DFT results

compound  symmetry  case  experiment  method  remark  result
a-Sn-Si-Mg-O (cation ratio Sn:Si:Mg = 62:22:16)  -  -  -  r2SCAN+rVV10  a learned potential made the glass  density 5.262 g/cm³; Young's modulus 107 GPa; mean coordination of the cations 5.30; mean bond length 1.988 Å; formation energy -2.14 eV/atom
PdB2O4  I-42d  -  density 4.92 g/cm³ (CuB2O4 type, single crystal, calculated from lattice parameters, X-ray)  r2SCAN+rVV10  -  density 4.94 g/cm³; energy above competing phases -12 meV/atom; cohesive energy 6.09 eV/atom
PdS2  C2/m, No. 12  nonmagnetic calculation  PdS2 (orthorhombic, Pbca): density 4.71 g/cm³  r2SCAN+rVV10  -  density 5.12 g/cm³; cohesive energy 3.83 eV/atom; states at Fermi level 0.01 per eV per atom
In8Ag6Cu3Eu2  R-3m, No. 166  -  -  DFT (r2SCAN)  -  density 8.84 g/cm³; energy above competing phases 34 meV/atom; cohesive energy 2.98 eV/atom; states at Fermi level 0.44 per eV per atom
Na2RbP  R3m, No. 160  -  -  hybrid DFT (HSE06)  -  density 2.070 g/cm³; mean distance to the nearest neighbour 3.006 Å; lattice constant a 4.962 Å; lattice constant c 18.33 Å; mean distance from the Rb site to its 11 nearest neighbours 3.794 Å
a-Al27.7Si9.9Zr3.7O38.1N20.5  -  -  -  r2SCAN+rVV10  a learned potential made the glass  density 3.289 g/cm³; Young's modulus 168.207 GPa; mean coordination of the cations 4.424; mean bond length 1.850 Å; formation energy -2.465 eV/atom
GaNiF7  Pmma, No. 51  -  -  r2SCAN+rVV10  -  density 4.09 g/cm³; cohesive energy 3.73 eV/atom
Al3Ga3B2As8  R3m, No. 160  -  -  DFT (r2SCAN)  -  density 4.598 g/cm³; mean distance to the nearest neighbour 2.314 Å; lattice constant a 3.866 Å; lattice constant c 76.28 Å; mean distance from the As site to its first shell of neighbours 2.377 Å